Computed values

PET-MAD-S 1.6+D3(BJ) (machine-learned potential) predicts that tetragonal ordered MgSn0.5Si0.5N2 (space group I-4) has a unit-cell volume (16 atoms) of 193.1 Å³.
DFT (r2SCAN) predicts that orthorhombic Cr2NiRh (space group Pmmn) has a volume of the conventional unit cell (8 atoms) of 101.3 Å³.